## MnWP2 (P63/mmc)
PET-OMat-S (machine-learned potential) results
unit-cell volume (Z = 2): 109.1 Å³
volume per atom: 13.63 Å³

## Co2PaO6 (P-31m)
r²SCAN+U results
unit-cell volume: 96.39 Å³
number of formula units Z: 1

## InGaAlAs3 (Pmm2)
PET-MAD-S 1.6+D3(BJ) (machine-learned potential) results
unit cell volume: 290.8 Å³
number of atoms in the cell: 12
volume per atom: 24.23 Å³

## Be3MgSeTe3 (R3m)
PBEsol results
unit cell volume (hexagonal axes, 24 atoms): 555.1 Å³

## klockmannite CuSe (P63/mmc)
MACE-MPA-0 (machine-learned potential) results
cell volume V: 247.0 Å³
number of atoms in the cell: 12

## CeReCl7 (P42/mmc)
r²SCAN+U results
unit-cell volume (18 atoms): 617.0 Å³
volume per atom: 34.28 Å³

## Sr2BiSbO6 (R-3)
r2SCAN results
unit-cell volume (hexagonal axes): 444.0 Å³
number of atoms in the cell: 30

## 2H-WSe2 (P63/mmc)
PBE+D3(BJ) results
volume of the unit cell: 119.2 Å³
number of formula units Z: 2
volume per atom: 19.87 Å³

## La3Ni4Ga2 (C2/m)
PET-OMat-S (machine-learned potential) results
conventional cell volume (18 atoms): 356.0 Å³

## HfZrSi2O8 (Pm)
PBE results
unit-cell volume: 132.7 Å³
number of formula units Z: 1
volume per atom: 11.06 Å³

## CaLa3Al8 (P3m1)
r²SCAN+SOC results
unit cell volume: 266.2 Å³
number of formula units Z: 1
volume per atom: 22.19 Å³

## arsenopyrite FeAsS
r²SCAN+rVV10 results
unit cell volume: 169.1 Å³
number of formula units Z: 4
volume per atom: 14.09 Å³

## TiSSe (P63mc)
PBE+D3(BJ) results
cell volume V: 119.5 Å³
number of formula units Z: 2
volume per atom: 19.91 Å³

## Co3Pb2Al (I4/mmm)
PET-OMat-S (machine-learned potential) results
unit cell volume (24 atoms): 381.1 Å³

## ordered RbNa0.5Li0.5ZnO2 (Cm)
PBEsol results
unit-cell volume: 300.9 Å³
number of atoms in the cell: 20

## ScRhH6 (R-3m)
PBEsol results
unit cell volume (hexagonal axes, 24 atoms): 168.9 Å³